First-principles data

- MnCr2SnO6 (R3), at 300 K: r2SCAN+U lattice thermal conductivity κL in the a direction 16 W/m·K, κ_lat (b axis) 16 W/m·K, lattice thermal conductivity along the c axis 16 W/m·K
- B2 S4 Sr1 (Cccm, #66), T = 300 K: r²SCAN lattice thermal conductivity κL in the a direction 18 W/m·K, κ_lat (b axis) 4.1 W/m·K, lattice thermal conductivity along the c axis 3.9 W/m·K
- Hf1 La1 O6 Ta1 (P-31c, #163), T = 600 K: r²SCAN lattice thermal conductivity κL in the a direction 2.7 W/m·K, κ_lat (b axis) 2.7 W/m·K, lattice thermal conductivity along the c axis 2.1 W/m·K
- copper selenate (CuSeO4) (C2/c, #15), T = 300 K: r²SCAN lattice thermal conductivity κL in the a direction 8.2 W/m·K, κ_lat (b axis) 2.6 W/m·K, lattice thermal conductivity along the c axis 5.8 W/m·K